First-principles data

* Y5Si3 (P6_3/mcm): r2SCAN product of λ and the phonons' mean square energy in r2SCAN, with any correction for spin-orbit coupling 109 meV², logarithmic mean energy of the phonons that couple 13.3 meV